Computed values

Ga$_{3}$InP$_{3}$As (P1); MACE-MPA-0 (machine-learned potential); unit cell volume (8 atoms) 183.7 Å³
Cs2SbBrCl5 (P4/mmm); HSEsol; unit cell volume (Z = 2) 584.5 Å³
Ni2SiO4 (Pnma); r²SCAN+U+rVV10; cell volume V 281.4 Å³; number of formula units Z 4; volume per atom 10.05 Å³
PtNi$_{7}$ (Fm$\bar{3}$m); r2SCAN; volume of the unit cell (Z = 4) 361.0 Å³; volume per atom 11.28 Å³
hexagonal GST225 (P$\bar{3}$m1); r²SCAN+D4; unit cell volume (Z = 1) 276.5 Å³; volume per atom 30.72 Å³
Sn$_{5}$PbSe$_{6}$ (C2/m); PBEsol; unit cell volume 639.7 Å³; number of atoms in the cell 24
SnGe$_{2}$Te$_{3}$ (Cm); MACE-MPA-0 (machine-learned potential); cell volume V (12 atoms) 364.3 Å³
MgSiB$_{4}$ (P6/mmm); PBEsol; cell volume V (Z = 1) 53.40 Å³
Zr$_{4}$O (Pm$\bar{3}$m); LDA; conventional cell volume (Z = 1) 87.94 Å³
TiCaH$_{6}$ (R$\bar{3}$m); WC (remark: doubtful: it relaxed to a cell whose proportions differ from the given one's by over 8%); volume of the conventional unit cell (hexagonal axes) 204.5 Å³; number of formula units Z 3
Cu$_{2}$GeSTe$_{2}$ (Cm); r2SCAN; cell volume V 285.3 Å³; number of atoms in the cell 12
ScC$_{2}$ (P6/mmm); r²SCAN+D3(BJ); unit-cell volume (Z = 1) 24.73 Å³
Ca3Sn2PbSe6 (C2/m); N12; unit cell volume (Z = 2) 636.7 Å³; volume per atom 26.53 Å³
Y2Cd3Si2 (C2/m); PBEsol; conventional cell volume 289.9 Å³; number of formula units Z 2
As$_{8}$Te$_{9}$ (R$\bar{3}$m); PBE+D3(BJ); cell volume V (hexagonal axes, Z = 3) 1332 Å³; volume per atom 26.13 Å³
AgCdCa$_{2}$ (P4/mmm); HISS; unit cell volume 111.4 Å³; number of formula units Z 1
CrTiC$_{2}$ (R$\bar{3}$m); LDA (remark: doubtful); volume of the conventional unit cell (hexagonal axes) 104.6 Å³; number of formula units Z 3
TiHfMg$_{2}$P$_{4}$ (P$\bar{1}$); MACE-MPA-0 (machine-learned potential); cell volume 143.0 Å³; number of formula units Z 1
Zn$_{3}$CuPd$_{4}$La$_{2}$ (P$\bar{4}$m2); r2SCAN; unit cell volume (Z = 1) 189.9 Å³; volume per atom 18.99 Å³
Cd8SeS3Te4 (Pm); HSE06; cell volume 490.2 Å³; number of formula units Z 1
NbV2S3 (R32); LDA; unit cell volume (hexagonal axes) 240.9 Å³; number of atoms in the cell 18
Tl$_{2}$V$_{3}$Sc$_{3}$C$_{2}$ (P$\bar{4}$m2); PBE; unit cell volume (10 atoms) 161.8 Å³; volume per atom 16.18 Å³
CH$_{2}$HgN$_{5}$ (P2$_{1}$/c); r²SCAN+rVV10; unit cell volume 423.4 Å³; number of atoms in the cell 36
chalcopyrite ZnGeSb$_{2}$; r2SCAN; cell volume V (16 atoms) 455.4 Å³